With revPBE+D3, we obtain for Ba4Ge3S9Cl2 [P63] a volume of the unit cell (36 atoms) of 987.1 Å³ and a volume per atom of 27.42 Å³.